Calculated properties

the RPA on formation and cohesion (on r2SCAN's orbitals) predicts that OsFeNa2O6 (space group P21/c, No. 14) has a cohesive energy by the RPA of 4.42 eV per atom. DFT-r2SCAN gives UCdPbO6 (space group P312, No. 149) a density of 8.73 g/cm³, an energy above competing phases of 88 meV/atom and a cohesive energy of 4.94 eV/atom. r2SCAN+U gives CoTeO3 (space group Pnma, No. 62) (calculated at 600 K) a lattice thermal conductivity within one 100 nm grain (a) of 1.6 W/(m K), a lattice thermal conductivity within one 100 nm grain (b) of 2.1 W/(m K) and a lattice thermal conductivity within one 100 nm grain (c) of 1.5 W/(m K). r2SCAN+rVV10 gives C14H13IN2O3 (space group P-1, No. 2) a mean Bader charge (C) of 0.17 e, a mean Bader charge (H) of 0.07 e, a mean Bader charge (O) of -0.96 e, a mean Bader charge (N) of -0.29 e and a mean Bader charge (I) of 0.18 e. DFT-r2SCAN gives NbCaO4 (space group P-1, No. 2) an elastic constant (C24) of 8.2 GPa, an elastic constant (C25) of 5.0 GPa, an elastic constant (C26) of -9.8 GPa, an elastic constant (C34) of 28.6 GPa, an elastic constant (C35) of 16.0 GPa and an elastic constant (C36) of 8.1 GPa. DFT-r2SCAN gives InPd9Zr2 (space group P4/mmm, No. 123) a colour CIELAB (L*) of 83, a colour CIELAB (a*) of -1, a colour CIELAB (b*) of -2 and a colour CIELAB (C*) of 2. r2SCAN+rVV10 predicts that SnSCNF (space group Pnma, No. 62) has a shear modulus of 8.3 GPa, a Young's modulus of 21.7 GPa, a Poisson ratio of 0.30, a density of 3.35 g/cm³, a hydrostatic bulk modulus of 16.3 GPa and a universal anisotropy index of 1.9. r2SCAN+rVV10 gives NpLa2Cs3Te6 (space group C2/m, No. 12) an electron mass (at 3° from a) of 0.46 m_e, an electron mass (along b) of 0.58 m_e and an electron mass (at 3° from the normal to the ab plane) of 0.66 m_e. DFT-r2SCAN predicts that LaCo2GaN (space group Cmcm) has a log moment slope with log volume of 1.67 and a hydrostatic bulk modulus of 121 GPa. r2SCAN+rVV10 predicts that DyNaSe2 (space group R-3m, No. 166) has a rms displacement at 298 K (Na, c) of 0.125 Å, a rms displacement at 298 K (Na, perpendicular to c) of 0.138 Å, a rms displacement at 298 K (Dy, c) of 0.103 Å, a rms displacement at 298 K (Dy, perpendicular to c) of 0.084 Å, a rms displacement at 298 K (Se, c) of 0.095 Å and a rms displacement at 298 K (Se, perpendicular to c) of 0.090 Å. DFT-PBEsol gives K2TaAlO6 (space group Fm-3m) (-1.5% uniaxial strain along [001]) a theoretical band gap of 0.00 eV. DFT-r2SCAN gives InPtNi4 (space group F-43m, No. 216) a sizes of spin moments (with spin-orbit coupling, Ni) of 0.49 μB and a net spin moment (with spin-orbit coupling) of 1.85 μB per formula unit. DFT (LDA) predicts that CaGeN (space group P4/nmm, No. 129) has a volume of 15.2 Å³ per atom. WC predicts that Nb4B2SnSb (space group P-6m2, No. 187) (same cell size and shape as Nb4B2SnAs) has a density of states within about 0.2 eV of the Fermi level of 0.306 states/eV per atom. HSE06+SOC predicts that holes in chalcopyrite CuBSe2 (space group I-42d) has a highest power factor over relaxation time (with a coefficient of at least 100 microvolt per K, 300 K) of 4.4 ×10¹⁰ W/(m K² s). DFT-r2SCAN predicts that Y3Au2Ga9 (space group Immm) has a states at Fermi level with spin-orbit coupling of 0.28 per eV per atom.